Simulation summary

| Formula | Symmetry | System | Functional | Remark | Result |
|---|---|---|---|---|---|
| eta-Nb3Cr3C | - | holes | r²SCAN + SOC | The undoped crystal's own electrons and holes change the coefficient by 10 μV/K or more up to 10²¹ per cm³ at 300 K, up to 10²¹ at 600 K and up to 10²¹ at 900 K, and the second set's often at heavier doping and lower temperature too. Those values, of which some even have their sign reversed, hang on the overlap, and on giving electrons and holes the same relaxation time. r2SCAN can close a real gap. HSE06 gives these bands no gap | (S²σ/τ)_max at T = 300 K 1.1 ×10¹⁰ W/(m K² s); (S²σ/τ)_max at T = 600 K 0.20 ×10¹⁰ W/(m K² s) |
| Cs3BiPu2Te6 | C2/m | - | r²SCAN+rVV10 shifted to the HSE06 gap | - | refractive index approximately perpendicular to (001) at a wavelength of 589 nm 2.52; refractive index at 589 nm nearly normal to the ac plane 2.78; RI at 589 nm (vibration direction 6° from a) 2.80 |
| Dy2O3 | Ia-3 | interstitial Fe, in the growth that favours it most | r²SCAN with HSE06 band edges | further charges may be stable | defect formation energy ΔH_D,q (q = -2, E_F = E_V) 15.20 eV |
| monoclinic Ag6ClF5 | C2/m | - | r2SCAN | - | hull distance 6 meV per atom; cohesive energy 2.98 eV atom⁻¹; density 6.98 g/cm3 |
| orthorhombic NbO2Cl | Pnma | - | r²SCAN+rVV10 | - | niobium electric field gradient (V_zz) -15.0 ×10²¹ V/m²; asymmetry parameter of the electric field gradient at Nb 0.91; unsigned quadrupole coupling constant (QCC) of Nb 116 MHz; Nb NQR frequency ν_NQR (highest line) 18.0 MHz; chlorine electric field gradient (V_zz) -11.9 ×10²¹ V/m²; asymmetry parameter of the electric field gradient at Cl 0.46 |
| tetragonal LaCuOS(001) deposited on tetragonal BaSrTi2O6(110) [perovskite (100)] | - | - | r²SCAN+rVV10 with HSE06 band edges | - | valence band offset (LaCuOS relative to BaSrTi2O6) 1.94 eV; conduction band offset (LaCuOS relative to BaSrTi2O6) 1.49 eV |
| Rh3Ga | Pm-3m | - | HSE06 | - | D(E) averaged from about 0.2 eV below to about 0.2 eV above E_F 0.588 states/eV per atom; mean carrier speed at the Fermi energy 4.719 10⁵ m/s; Hill-averaged shear modulus G_H 67.93 GPa; modulus of elasticity (Hill average) 186.3 GPa; single-crystal elastic constant C11 284.0 GPa; single-crystal elastic constant C12 219.6 GPa |
| diamond-cubic Ge | Fd-3m | O-In pair (O_i–In_Ge) | HSE06 | - | net spin magnetic moment m_s at defect charge -1 0 μ_B |
| monoclinic Cd4SO3 | Cm | - | HLE17 | - | calculated bandgap energy 0.82 eV |
| tetragonal Sr5Pd | P4/mmm | - | HSE06 | - | E_form -0.19 eV atom⁻¹ |
| monoclinic Th2C2Sb | C2/c | - | r2SCAN | - | bulk modulus K 94 GPa |
| cubic Cs2KGdCl6 | Fm-3m | - | r²SCAN+rVV10 | - | conduction-band density-of-states effective mass 25 m_e; CB effective density of states at 300 K 3.1e+21 cm^-3; splitting between the lowest CB and the next like-spin CB 0.06 eV; energy offset to the CBM of the other spin channel 0.95 eV; effective mass of holes 3.1 m_e; effective hole mass for density of states calculations 11 m_e |
| orthorhombic Sm2SiO4Se | Pbcm | temperature: 300 | PBEsol | - | κ_L in the highest-conductivity direction (BTE, PBEsol, 300 K) 3.28 W/mK; average κ_L at 300 K without isotope scattering (PBEsol, phonon BTE) 2.62 W/mK; τ_4ph⁻¹/τ_tot⁻¹ of heat-carrying modes (300 K, BTE, PBEsol) 5.3 %; MFP above which phonons contribute half of κ_L at 300 K from the Boltzmann transport equation with PBEsol 13.3 nm; lattice thermal conductivity along the a axis at 300 K from the Boltzmann transport equation with the PBEsol functional 2.30 W/mK; lattice thermal conductivity along the b axis at 300 K from the Boltzmann transport equation with PBEsol 3.28 W/mK |
| tetragonal FeRh4Ge3 | P4/mmm | - | PBEsol | - | net magnetic moment μ 0.46 μB per atom |
| α-lithium amidoborane (LiBNH5) | - | - | r²SCAN+rVV10 | - | hydrostatic pressure coefficient of the energy gap 33.1 meV/GPa; calculated hydrostatic deformation potential of the gap (dE_g/dlnV) -0.69 eV; calculated derivative of the smallest direct gap with respect to ln V -1.27 eV; B 20.9 GPa |
| Li2Cu2TeO6 | C2/m | neutral Xe interstitial, 33-atom cell | r²SCAN+D3(BJ)-ATM | - | total magnetic moment per cell 0.000 μ_B; highest spin moment of any atom 0.643 μ_B |
| a-SiO2–Ta2O5–HfO2 (44.6 mol% SiO2, 20.5 mol% Ta2O5, 34.9 mol% HfO2) | - | - | r²SCAN+rVV10 | a learned potential made the glass; this method failed its lab check; its conductivities tend to be low | 100 K thermal conductivity by the Allen-Feldman (AF) method 0.311 W/mK; 150 K thermal conductivity by the Allen-Feldman (AF) method 0.409 W/mK; 200 K thermal conductivity by the Allen-Feldman (AF) method 0.479 W/mK; 250 K thermal conductivity by the Allen-Feldman (AF) method 0.533 W/mK; 400 K thermal conductivity by the Allen-Feldman (AF) method 0.632 W/mK; 500 K thermal conductivity by the Allen-Feldman (AF) method 0.668 W/mK |
| Cmce Ba5Sb4(100) on F-43m DyNiSb(100) | - | - | r²SCAN+rVV10 | - | work of separation W_sep 1.36 J/m²; shortest film–substrate distance 2.56 Å; interface dipole potential 0.375 eV |
| NbRuSb half-Heusler | - | - | r2SCAN | signs depend on the cell's orientation | r41 Pockels coefficient -1.98 pm/V |
| cubic AgAl | Fd-3m | Ge atom occupying an Al lattice site (Ge_Al), 1 of 16 replaced | rMS-RPBEl | doubtful: it includes the strain energy of another functional's geometry | ΔE_sub 0.33 eV |
| Cu2ZnSiSe2S2 | Fmm2 | at 600 K | r2SCAN | - | 50% thermal conductivity accumulation frequency at 100 nm grain size 47 cm^-1; 90% thermal conductivity accumulation frequency at 100 nm grain size 87 cm^-1 |
| orthorhombic Sc6Co2Te | Immm | - | r2SCAN | - | scandium 3d density of states at the Fermi energy per eV per scandium atom 0.67; cobalt 3d density of states at the Fermi energy per eV per cobalt atom 0.40; tellurium 5s density of states at the Fermi energy per eV per tellurium atom 0.021; tellurium 5p density of states at the Fermi energy per eV per tellurium atom 0.079 |
| cubic IrPdCuGa | F-43m | under an applied pressure of 10 GPa | HSE06 | - | D(E) averaged from about 0.2 eV below to about 0.2 eV above E_F 0.247 states/eV per atom; mean carrier speed at the Fermi energy 7.679 10⁵ m/s |
| In2BiAs | P-4m2 | - | r²SCAN+rVV10 | - | bulk modulus K 47 GPa |
| Co4Ni5 | I4/mmm | - | MACE-MPA-0 (machine-learned potential) | - | bulk modulus K 220 GPa |
| monoclinic Ag2Sn2Te3 | P2_1/c | - | BEEF-vdW | doubtful: it includes the strain energy of another functional's geometry | E_form -0.04 eV atom⁻¹ |
| face-centered cubic Pt(110)/cubic AlP(110) junction | - | - | r²SCAN+rVV10 | - | shortest film–substrate distance 2.20 Å; interface dipole potential 0.63 eV |
| monoclinic SrFe3(P2O7)2 | P2_1/c | - | r²SCAN+U | - | strontium electric field gradient (V_zz) -3.89 ×10²¹ V/m²; asymmetry parameter of the electric field gradient at Sr 0.54; unsigned quadrupole coupling constant (QCC) of Sr 28.7 MHz; Sr NQR frequency ν_NQR (highest line) 4.66 MHz |
| orthorhombic CrThS3 | Pnma | - | r²SCAN+rVV10 | - | atomic volume 20.5 Å³/atom |
| rhombohedral PaTi6Sn4 | R-3m | - | r2SCAN | - | calculated band gap including spin-orbit coupling 0.00 eV |
| rhombohedral Ga7P2AsSb4 | R3m | - | PBEsol | - | Hill-averaged shear modulus G_H 34.25 GPa; modulus of elasticity (Hill average) 86.26 GPa; single-crystal elastic constant C11 107.8 GPa; single-crystal elastic constant C12 39.02 GPa; single-crystal elastic constant C13 29.80 GPa; single-crystal elastic constant C33 125.0 GPa |
| hexagonal Sr3CrN3 | P6_3/m | electrons | HSE06 + SOC | - | S at carrier concentration 1e+18 cm⁻³ and T = 900 K -12 uV/K; S at carrier concentration 1e+19 cm⁻³ and T = 900 K -12 uV/K; S at carrier concentration 1e+20 cm⁻³ and T = 900 K -12 uV/K; S at carrier concentration 1e+21 cm⁻³ and T = 900 K -2 uV/K |